Task: estimate the r²SCAN+U result for ZnMnSi2O6 (C2/c) (at 300 K).
Answer: median free path (heat carriers) 25 nm, median speed (heat carriers) 3.3 km/s and median lifetime (heat carriers) 6.5 ps

Q: What does r²SCAN+U give for spinel HgCr2O4?
A: The nearest neighbours (Cr–O) is 2.01 Å and the nearest neighbours (Hg–O) is 2.20 Å.

Q: What does DFT-HSE06 give for NaLa2PaS6 (R3)?
A: The computed least direct gap is 3.35 eV, the computed band gap with spin-orbit coupling is 3.22 eV and the computed least direct gap with spin-orbit coupling is 3.24 eV.

Task: estimate the DFT-r2SCAN result for C on Si's site next to Mg on Si's site in alpha-quartz SiO2 (P3221) (remark: C_Si–Mg_Si can rearrange into a lower defect).
Answer: binding energy (positive if they attract) (C_Si(0) + Mg_Si(-1) → C_Si–Mg_Si(-1)) 0.94 eV and binding energy (positive if they attract) (C_Si(0) + Mg_Si(-2) → C_Si–Mg_Si(-2)) 0.90 eV

Q: What does DFT-r2SCAN give for Ni8Pt6Al (P-1)?
A: The states at the Fermi level per eV per atom of its element (Ni 3d) is 1.18, the states at the Fermi level per eV per atom of its element (Pt 5d) is 0.59 and the states at the Fermi level per eV per atom of its element (Al 3p) is 0.19.

Q: What does DFT-r2SCAN give for LaZn5Al7 (Imm2)?
A: The interband ε2 (3 eV) is 13 and the interband ε2 (5 eV) is 3.7.

Task: estimate the HSE06 with spin–orbit coupling result for conduction electrons in K2ZnBr4 (P21).
Answer: Seebeck coefficient at 300 K (doping 1e+18 per cm³) -367 μV/K, Seebeck coefficient at 300 K (doping 1e+19 per cm³) -180 μV/K and Seebeck coefficient at 300 K (doping 1e+20 per cm³) -53 μV/K

Q: What does DFT-r2SCAN give for LaGaTeO6 (P-31c)?
A: The density is 5.96 g/cm³, the energy above competing phases is -32 meV/atom and the cohesive energy is 5.14 eV/atom.

Q: What does DFT-r2SCAN give for CuMg2GaSe4 (I-42m)?
A: The rms displacement at 298 K (Se, c) is 0.104 Å and the rms displacement at 298 K (Se, perpendicular to c) is 0.106 Å.

Task: estimate the r²SCAN+rVV10 result for Ag8SiTe6 (Pmn21).
Answer: hole mass (along b) 0.85 m_e, hole mass (along c) 1.2 m_e and hole mass (along a) 1.9 m_e

Task: estimate the r²SCAN+rVV10 result for Y4Te3S4 (C2/m).
Answer: bulk over shear modulus 2.06, longitudinal sound speed 4.43 km/s, transverse sound speed 2.40 km/s, mean sound speed 2.68 km/s, Debye temperature 265 K and minimum lattice thermal conductivity 0.56 W/(m K)

Task: estimate the r²SCAN+rVV10 with HSE06 band edges result for PbTe(100) covered by BAs(110).
Answer: valence offset (film less substrate) 0.347 eV and conduction offset (film less substrate) 1.72 eV

Task: estimate the DFT-PBEsol result for Pb2CdSn3S6 (C2/m) (-2% uniaxial strain parallel to [100]).
Answer: volume 23.7 Å³ per atom

Q: What does r²SCAN+U give for NiScF6 (R-3) (at 600 K)?
A: The lattice thermal conductivity (a) is 2.7 W/(m K), the lattice thermal conductivity (b) is 2.7 W/(m K) and the lattice thermal conductivity (c) is 3.6 W/(m K).

Task: estimate the DFT-r2SCAN result for Pd7GaTe2 (I4/mmm).
Answer: states at the Fermi level per eV per atom of its element (Pd 4d) 0.39, states at the Fermi level per eV per atom of its element (Ga 4s) 0.009, states at the Fermi level per eV per atom of its element (Ga 4p) 0.13, states at the Fermi level per eV per atom of its element (Te 5s) 0.034 and states at the Fermi level per eV per atom of its element (Te 5p) 0.67

Q: What does r²SCAN+rVV10 give for Sr2AlGeP (P21/m) (at 600 kelvin)?
A: The cubic forces at classical thermal displacements percent of harmonic is 27, the four phonon percent of heat carrying phonons scattering is 16 and the tunnelling percent of conductivity is 11.

Q: What does DFT-r2SCAN give for LaY2Mg3Rh2Pt (Amm2)?
A: The field gradient Vzz (Rh) is -7.45 ×10²¹ V/m² and the field gradient's asymmetry (Rh) is 0.88.

Q: What does DFT-r2SCAN give for Mn5AuS8 (F-43m)?
A: The elastic constant (C11) is 78.5 GPa, the elastic constant (C12) is 75.6 GPa and the elastic constant (C44) is 33.8 GPa.

Task: estimate the PET-OMat-S (machine-learned potential) result for TiRhZn (C2/c) (remark: without LO-TO splitting).
Answer: highest zone-center phonon frequency 267 cm⁻¹

Q: What does r²SCAN+U give for YFeO3 (C2/m)?
A: The distance to the next valence band of its spin is 0.26 eV.

Q: What does DFT-r2SCAN give for GdScV2O8 (I-4m2)?
A: The electron density of states mass is 0.83 m_e, the effective density of conduction states at 300 K is 1.9e+19 per cm³, the distance to the next conduction band of its spin is 0.66 eV, the distance to the conduction bottom of the other spin is 0.04 eV, the hole mass is 4.7 m_e and the hole density of states mass is 5.9 m_e.

Task: estimate the r²SCAN shifted to the HSE06 gap result for Sr2BiAlO6 (P21/c).
Answer: refractive index at 589 nm (along b) 2.16, refractive index at 589 nm (at 5° from c) 2.16 and refractive index at 589 nm (nearly perpendicular to the bc plane) 2.17

Task: estimate the r²SCAN+rVV10 result for the (210) surface of Sc2SbS (Pnma).
Answer: work function 3.57 eV

Task: estimate the r²SCAN+rVV10 result for Ba2MgBr6 (P21/c).
Answer: formation energy -2.27 eV per atom

Q: What does r²SCAN+rVV10 give for CdZn2Te3 (Cc) (at 300 kelvin)?
A: The frequency below which heat is carried in 100 nm grains (50%) is 39 cm-1 and the frequency below which heat is carried in 100 nm grains (90%) is 94 cm-1.

Task: estimate the TPSSh result for BTe3O3F15 (P63/m) (+3% biaxial strain in the (0001) plane).
Answer: computed smallest direct gap 5.794 eV

Q: What does DFT-r2SCAN give for HfZrPt (P4/mmm)?
A: The nearest neighbours (Hf–Pt) is 2.87 Å and the nearest neighbours (Zr–Pt) is 2.89 Å.

Task: estimate the r²SCAN with HSE06 band edges result for a P_Zr center in m-ZrO2.
Answer: transition level above valence band (+1/-1) 3.21 eV and transition level below conduction band (+1/-1) 1.99 eV

Task: estimate the G0W0 from r²SCAN result for MnP-type NiSi (Pnma).
Answer: lifetime of electrons at 2 eV by G0W0 9.7 fs, inelastic mean free path of electrons at 2 eV by G0W0 7.2 nm, inelastic mean free path of electrons at 5 eV by G0W0 2.2 nm, lifetime of holes at 2 eV by G0W0 11.7 fs and inelastic mean free path of holes at 2 eV by G0W0 1.8 nm

Task: estimate the DFT-r2SCAN result for La3Fe4Al2 (C2/m).
Answer: density 5.88 g/cm³

Task: estimate the r²SCAN+U+rVV10 result for RbCuScBr6 (P1).
Answer: formation energy -1.44 eV per atom

Task: estimate the r²SCAN with spin–orbit coupling result for conduction electrons in Ba2InSbS5 (Cmc21).
Answer: Seebeck coefficient at 300 K (doping 1e+18 per cm³) -548 μV/K, Seebeck coefficient at 300 K (doping 1e+19 per cm³) -353 μV/K, Seebeck coefficient at 300 K (doping 1e+20 per cm³) -171 μV/K and Seebeck coefficient at 300 K (doping 1e+21 per cm³) -37 μV/K